{"compound": "BaMgAuGa2(100) surface", "space_group": "Imm2", "system": "6.7 Å film", "method": "r²SCAN+SOC", "γ_surf [J/m^2]": 0.9}
{"compound": "RuIr2Cu2Al4", "space_group": "I-4m2", "system": "(100) surface, 4.0 Å film", "method": "r²SCAN", "γ_surf [J/m^2]": 1.1}
{"compound": "YbGa2N2(10-11) surface", "space_group": "P6_3/mmc", "method": "r²SCAN", "γ_surf [J/m^2]": 1.0}
{"compound": "BaY6Mg2O12(11-21) surface", "space_group": "P-6", "method": "r²SCAN", "remark": "perhaps lowered by a distortion", "γ_surf [J/m^2]": 1.0}
{"compound": "Ti2Ni3Zn(0001) surface", "space_group": "P6_3/mmc", "method": "r²SCAN", "γ_surf [J/m^2]": 2.0}
{"compound": "Sc2Mo2C3", "space_group": "C2/m", "system": "(001) surface, 15.5 Å film", "method": "LDA", "remark": "doubtful: it includes the strain energy of another functional's geometry", "γ_surf [J/m^2]": 2.4}
{"compound": "CsTi2Cl7(10-1) surface", "space_group": "P2_1/m", "system": "outermost layer Cl, subsurface 2 Cl", "method": "r²SCAN+U+rVV10", "γ_surf [J/m^2]": 0.1}
{"compound": "Cu2InAlS2Se2", "space_group": "C2", "system": "(100) surface, 13.8 Å film", "method": "HSE06", "γ_surf [J/m^2]": 0.9}
{"compound": "cadmium polonide (CdPo)", "space_group": "F-43m", "system": "(100) surface", "method": "r²SCAN+rVV10", "γ_surf [J/m^2]": 0.3}
{"compound": "Ti4MoNi3", "space_group": "Cmcm", "system": "(510) surface", "method": "PBEsol", "γ_surf [J/m^2]": 2.2}
{"compound": "Co2Pt2Cu(010) surface", "space_group": "Imm2", "system": "7.2 Å film", "method": "HISS", "remark": "doubtful: it includes the strain energy of another functional's geometry", "γ_surf [J/m^2]": 1.7}
{"compound": "Na2Cd3SnO6(11-23) surface", "space_group": "P3_112", "method": "r²SCAN", "remark": "may be polar", "γ_surf [J/m^2]": 0.9}
{"compound": "BaAgSeF", "space_group": "P4/nmm", "system": "(100) surface, ending in BaAgSeF over BaAgSeF", "method": "r²SCAN", "γ_surf [J/m^2]": 0.6}
{"compound": "Sm4RhSn4", "space_group": "Pnma", "system": "(121) surface", "method": "r²SCAN", "γ_surf [J/m^2]": 1.0}
{"compound": "ZnBeTe2(100) surface", "space_group": "Pmn2_1", "system": "outermost layer ZnBeTe2, subsurface ZnBeTe2", "method": "r²SCAN+rVV10", "γ_surf [J/m^2]": 0.5}
{"compound": "dimagnesium silicate (Mg2SiO4)", "space_group": "Fddd", "system": "(010) surface, 4.7 Å film", "method": "r²SCAN+D3(BJ)", "γ_surf [J/m^2]": 1.0}